Simulation summary

Calculations on Rb₂Ce₂S₅ (Cmce) with r2SCAN+rVV10 yield an E_hull of 34 meV/atom, a cohesive energy (E_coh) of 4.75 eV per atom and a crystallographic density Dx of 4.29 g/cc. With r2SCAN meta-GGA, we obtain for Rb₃Ca₂PuO₆ (C2/m) an E_hull of 0.0 meV/atom, a cohesive energy (E_coh) of 4.83 eV per atom, a crystallographic density Dx of 5.48 g/cc and a ΔHf (incl. SOC) of -2.636 eV per atom. With r2SCAN meta-GGA, we obtain for KTlSb₂O₄ (C2) an E_hull of 20 meV/atom, a cohesive energy (E_coh) of 3.83 eV per atom, a crystallographic density Dx of 5.59 g/cc and a ΔHf (incl. SOC) of -1.380 eV per atom. With r2SCAN meta-GGA, we obtain for ordered K₁.₅Na₀.₅ZnSn (Pm) an E_hull of 21 meV/atom, a cohesive energy (E_coh) of 1.86 eV per atom, a crystallographic density Dx of 3.17 g/cc and a ΔHf (incl. SOC) of -0.228 eV per atom. With r2SCAN meta-GGA, we obtain for CaTi(SO₄)₃ (R3c) an E_hull of 0.0 meV/atom, a cohesive energy (E_coh) of 4.98 eV per atom and a crystallographic density Dx of 2.52 g/cc. With r2SCAN meta-GGA, we obtain for Li₄Ce₃YSe₈ (R3̄m) an E_hull of 7 meV/atom, a cohesive energy (E_coh) of 4.59 eV per atom and a crystallographic density Dx of 4.87 g/cc. With r2SCAN meta-GGA, we obtain for In₆ReO₁₂ (R3̄) an E_hull of 43 meV/atom, a cohesive energy (E_coh) of 4.74 eV per atom, a crystallographic density Dx of 7.57 g/cc and a ΔHf (incl. SOC) of -1.785 eV per atom. With r2SCAN+U, we obtain for Cs2AgCeI6 (Fm-3m) an E_hull of 18 meV/atom and a crystallographic density Dx of 4.56 g/cc. With r2SCAN+rVV10, we obtain for C₈H₄ClN₂OTl (P2₁/c) an E_hull of 450 meV/atom, a cohesive energy (E_coh) of 5.09 eV per atom, a crystallographic density Dx of 3.05 g/cc and a ΔHf (incl. SOC) of 0.046 eV per atom. With r2SCAN+U, we obtain for SnW(PO₄)₂ (C2/m) an E_hull of 39 meV/atom and a crystallographic density Dx of 5.10 g/cc. Calculations on AgPtGaO₄ (Imma) with r2SCAN meta-GGA yield an E_hull of 46 meV/atom, a cohesive energy (E_coh) of 4.29 eV per atom, a crystallographic density Dx of 8.57 g/cc and a ΔHf (incl. SOC) of -1.046 eV per atom. With r2SCAN+rVV10, we obtain for LaZnInTe3 (P21/m) an E_hull of 132 meV/atom, a cohesive energy (E_coh) of 3.61 eV per atom, a crystallographic density Dx of 5.61 g/cc and a ΔHf (incl. SOC) of -0.924 eV per atom. With r2SCAN meta-GGA, we obtain for SrGa₄O₇ (C2/c) an E_hull of 4 meV/atom, a cohesive energy (E_coh) of 5.06 eV per atom and a crystallographic density Dx of 4.65 g/cc. Calculations on SrCaSmBiO6 (P-1) with r2SCAN meta-GGA (remark: 4f levels left out) yield an E_hull of 14 meV/atom, a crystallographic density Dx of 6.55 g/cc and a ΔHf (incl. SOC) of -2.573 eV per atom. With r2SCAN+rVV10, we obtain for PbSnBr4 (C2/m) an E_hull of 48 meV/atom, a cohesive energy (E_coh) of 2.98 eV per atom, a crystallographic density Dx of 5.19 g/cc and a ΔHf (incl. SOC) of -0.843 eV per atom. With r2SCAN+rVV10, we obtain for KIn2AcBr6 (R3) an E_hull of 96 meV/atom, a cohesive energy (E_coh) of 3.46 eV per atom, a crystallographic density Dx of 4.21 g/cc and a ΔHf (incl. SOC) of -1.554 eV per atom.